compound  space group  functional  remark  result
FeCrTeO$_{6}$  P4$_{2}$nm  r²SCAN+U  -  maximum local magnetic moment 4.01 μ_B; μ_0M_s 0.24 T; magnetic energy difference ΔE = E$_{other}$ − E$_{FM}$ (lowest-energy other order) -44 meV per magnetic atom
gadolinium zinc silicide (GdZnSi$_{3}$)  Cmmm  r²SCAN+rVV10  -  maximum local magnetic moment 7.08 μ_B; μ_0M_s 0.00 T; absolute DOS spin polarization at E$_{F}$ 0.00 %; magnetic energy difference ΔE = E$_{other}$ − E$_{FM}$ (lowest-energy other order) -27 meV per magnetic atom
strontium cobalt oxide (Sr$_{18}$Co$_{12}$O$_{35}$)  P1  r²SCAN  the magnetic order is undecided  maximum local magnetic moment 2.65 μ_B; μ_0M_s 0.00 T; magnetic energy difference ΔE = E$_{other}$ − E$_{FM}$ (lowest-energy other order) -107 meV per magnetic atom
Np2NiIr3  R-3m  r²SCAN  -  maximum local magnetic moment 3.55 μ_B; μ_0M_s 0.82 T; absolute DOS spin polarization at E$_{F}$ 33 %; magnetic energy difference ΔE = E$_{other}$ − E$_{FM}$ (lowest-energy other order) 27 meV per magnetic atom